First-principles data

CoNiCuAl$_3$ in Pm | GGA-PBE (remark: another spin order may be lower) | magnetic moment: 0.59 μB per formula unit
CoAg in P4/mmm | GGA-PBEsol (remark: another spin order may be lower) | magnetic moment: 1.77 μB per formula unit
Fe3Sb2 in C2/m | r2SCAN+rVV10 (remark: the magnetic order is undecided) | magnetic moment: 0.00 μB per formula unit
Cu2CoMn3(PO4)6 in P1 | r2SCAN+U | magnetic moment: 2.00 μB per formula unit